Calculated properties

## gadolinium tin oxide (Gd5Sn3O) (space group No. 140)
r²SCAN results
DOS at the Fermi level: 0.33 per eV per atom

## ordered Hf0.2Zr0.8Ru (space group No. 123)
r²SCAN results
DOS at the Fermi level: 0.26 per eV per atom

## La3MgGa2 (space group P-3m1)
r²SCAN results
DOS at the Fermi level: 0.65 per eV per atom

## K2TlSeS (space group No. 11)
r²SCAN+rVV10 results
DOS at the Fermi level: 0.10 per eV per atom

## Ba-Pt compound BaPt2 (space group No. 227)
r²SCAN results
DOS at the Fermi level: 0.46 per eV per atom

## MgZr5In3 (space group P63/mcm)
r²SCAN results
DOS at the Fermi level: 0.74 per eV per atom

## La-Co-Sn compound LaCo6Sn4 (space group No. 187)
r²SCAN results
DOS at the Fermi level: 0.35 per eV per atom

## Y2PdPt3In2 (space group P3m1)
r²SCAN results
DOS at the Fermi level: 0.57 per eV per atom

## La-Ga-Al compound La8Ga2Al (space group No. 71)
r²SCAN results
DOS at the Fermi level: 1.06 per eV per atom

## Ti6VZn5 (space group Cmmm)
r²SCAN results
DOS at the Fermi level: 0.49 per eV per atom

## lanthanum thallium carbide (La3TlC) (space group No. 221)
r²SCAN results
DOS at the Fermi level: 0.55 per eV per atom

## LaZrGe (space group I4/mmm)
r²SCAN results
DOS at the Fermi level: 0.61 per eV per atom

## Y2PdAg (space group P21/m)
r²SCAN results
DOS at the Fermi level: 0.54 per eV per atom

## WMnAl (space group I4mm)
r²SCAN results
DOS at the Fermi level: 0.40 per eV per atom

## barium terbium manganese oxide (BaTbMn2O6) (space group No. 65)
r²SCAN+U results
DOS at the Fermi level: 0.12 per eV per atom

## Sc4NiRh2Zn (space group R-3m)
r²SCAN results
DOS at the Fermi level: 0.56 per eV per atom

## nickel platinum silicide (Ni2PtSi4) (space group No. 166)
r²SCAN results
DOS at the Fermi level: 0.25 per eV per atom

## barium manganese rhodium arsenide (BaMnRhAs2) (space group No. 119)
r²SCAN results
DOS at the Fermi level: 0.46 per eV per atom

## magnesium rhodium silicide (MgRhSi) (space group No. 129)
r²SCAN results
DOS at the Fermi level: 0.41 per eV per atom

## magnesium nickel boride (MgNi12B5) (space group No. 71)
r²SCAN results
DOS at the Fermi level: 0.43 per eV per atom

## CaRh6SiSb3 (space group No. 187)
r²SCAN results
DOS at the Fermi level: 0.38 per eV per atom

## Au-Zn-Sn compound Au8Zn2Sn (space group No. 12)
r²SCAN results
DOS at the Fermi level: 0.23 per eV per atom

## Mg-Pd-Pt compound MgPdPt6 (space group No. 123)
r²SCAN results
DOS at the Fermi level: 1.04 per eV per atom

## holmium ruthenium boride (HoRuB2) (space group No. 62)
r²SCAN results
DOS at the Fermi level: 0.61 per eV per atom